Computed values

Q: What does r2SCAN give for Sc2PtSn2 (No. 12)?
A: The cell volume (20 atoms) is 432.6 Å³.